We ran r2SCAN+rVV10 on Hg2SeO2F2 (#13) and found that its CBM effective mass is 1.60 m0. We ran r2SCAN+U on AlCrF6 (P-31c) and found that its CBM effective mass is 45.00 m0. We ran LDA+U on MgSnF6 (Fm-3m) and found that its CBM effective mass is 1.20 m0. We ran SCAN on PtSSe (#186) (lattice fixed to that of HfSSe) and found that its CBM effective mass is 0.34 m0. When C26H16Se2 (P21/c) is calculated with MS0 (remark: doubtful), the CBM effective mass is 1.52 m0. We ran r2SCAN+U on V(CO3)2 (#14) and found that its CBM effective mass is 2.80 m0. We ran DFT (PBEsol) on CuScO2 (#43) and found that its CBM effective mass is 1.78 m0. We ran r2SCAN+U on Ba3PaV2O9 (#8) and found that its CBM effective mass is 8.20 m0. When MgCd6ZnS8 (#111) (at p = 4 GPa) is calculated with TM, the CBM effective mass is 0.17 m0. We ran r2SCAN meta-GGA on Sc3Ag3Sb4 (#220) and found that its CBM effective mass is 0.41 m0. When C10H6N4O4S2 (#14) is calculated with r2SCAN+rVV10, the CBM effective mass is 3.20 m0. When Ra3MgTaNbO9 (#156) is calculated with r2SCAN meta-GGA, the CBM effective mass is 1.20 m0. When NbSeS (R3m) is calculated with r2SCAN+rVV10, the CBM effective mass is 3.10 m0. We ran r2SCAN meta-GGA on Na3AgNp3S8 (R-3m) and found that its CBM effective mass is 14.00 m0. We ran r2SCAN+rVV10 on RbSnAs (#156) and found that its CBM effective mass is 0.13 m0. When LiRa4Sb3O12 (#229) is calculated with r2SCAN meta-GGA, the CBM effective mass is 0.37 m0. When Ba2HgS3 (#62) is calculated with r2SCAN+rVV10, the CBM effective mass is 0.32 m0. We ran DFT (PBEsol) on Na2GeSeTe (#11) and found that its CBM effective mass is 0.25 m0. We ran DFT (PBEsol) on CaHfN2O8 (P-3) (remark: doubtful) and found that its CBM effective mass is 3.65 m0. When MgTiO3 (#140) is calculated with r2SCAN meta-GGA, the CBM effective mass is 0.87 m0. When C20H15ClN2O (#2) is calculated with r2SCAN+rVV10, the CBM effective mass is 5.00 m0. When MgZnS2 (#26) is calculated with HSE06 hybrid DFT, the CBM effective mass is 0.23 m0. When Cs2PoOF4 (#63) is calculated with r2SCAN meta-GGA, the CBM effective mass is 2.00 m0. When Rb2CaMgSb2 (#115) (+1% [001] uniaxial strain) is calculated with DFT (PBEsol), the CBM effective mass is 0.16 m0. When TeO2 (C2) is calculated with r2SCAN meta-GGA, the CBM effective mass is 0.87 m0. We ran r2SCAN+rVV10 on SnF4 (#15) and found that its CBM effective mass is 0.44 m0. We ran r2SCAN meta-GGA on KBaGaF6 (P312) and found that its CBM effective mass is 0.56 m0. When Sn3(PO4)F3 (#146) is calculated with r2SCAN meta-GGA, the CBM effective mass is 1.40 m0. We ran r2SCAN+U+rVV10 on Na6MnI2Br6 (#225) and found that its CBM effective mass is 0.36 m0. We ran DFT-LDA on NaNbO3 (P4mm) (remark: doubtful) and found that its CBM effective mass is 0.40 m0. When Sr2Ta2O7 (Cmc21) is calculated with TASK, the CBM effective mass is 0.80 m0. When K2SnHfTe3Se (#6) is calculated with mBEEF (remark: doubtful), the CBM effective mass is 0.57 m0.